Simulation summary

Formula, Space group, Case, Theory, Remark, Result
Ag2MnPbSe4, I-42m, -, PBEsol, doubtful: it relaxed to a cell whose proportions differ from the given one's by over 8%, volume 26.3 Å³ per atom
HfMoSi2C4, P3m1, -, HSE06, -, volume 12.2 Å³ per atom
BaSrGa2Al2, P4mm, "Ge_Ga (site 1 of 2), site fraction 1/8", r2SCAN, doubtful, lattice constant c 7.972 Å
Ti2Pt2SnSi, Pm, "As on Si's site, site 1b at 0.62 0.5 0.37", HSE06, further charges may be stable, transition level above valence band (+1/0) 1.16 eV; transition level below conduction band (+1/0) 0.28 eV
K3Tb(PO4)2, P21/m, -, r2SCAN, -, electron effective mass 0.68 electron masses
RuAsSe, P21, -, r2SCAN, -, bulk modulus 147 GPa
GaAl5P6, P31m, "+1% strain along [11-20], no Poisson relaxation", PBEsol, -, lowest optical phonon at the zone centre (negative if imaginary) 93.17 cm⁻¹; mean electronic relative permittivity 8.749; long-wavelength refractive index (mean over directions) 2.958
Ca3Mn2W2O12, P1, -, r²SCAN+U, -, formation energy -2.61 eV per atom
Sc2Pt8P, P4/mmm, at 3 GPa, N12, -, density of states within about 0.4 eV of the Fermi level 0.383 states/eV per atom
ordered Sc2Te2.5S0.5, C2/m, p-type carriers, r²SCAN + spin-orbit coupling, "The undoped crystal's own electrons and holes change the coefficient by 10 μV/K or more up to 10²¹ per cm³ at 300 K, up to 10²¹ at 600 K and up to 10²¹ at 900 K, and the second set's often at heavier doping and lower temperature too. Those values, of which some even have their sign reversed, hang on the overlap, and on giving electrons and holes the same relaxation time. r2SCAN can close a real gap", Seebeck coefficient at 600 K (doping 1e+21 per cm³) 16 μV/K
melt-quenched amorphous Si0.88C0.07H0.05 (2.243 g/cm3), -, -, r²SCAN+rVV10, a learned potential made the glass, harmonic heat capacity (500 K) 0.867 J/(g K); harmonic heat capacity (600 K) 0.893 J/(g K)
LiScPtSi, F-43m, -, r²SCAN + spin-orbit coupling, -, valence spin splitting 38 meV; conduction spin splitting 0.00 meV
CdP2, Pna21, -, r2SCAN, -, elastic constant (C11) 107 GPa; elastic constant (C12) 47.6 GPa; elastic constant (C13) 44.4 GPa; elastic constant (C22) 91.5 GPa; elastic constant (C23) 45.2 GPa; elastic constant (C33) 88.8 GPa
Pt3In5Sn, C2/c, -, r2SCAN, -, states at the Fermi level 0.34 per eV per atom
Zr2Pd2GaBi, I-42d, -, r2SCAN, -, bulk modulus 122 GPa
BaGa2Si2O8, C2/c, -, r2SCAN, -, electron effective mass 0.47 electron masses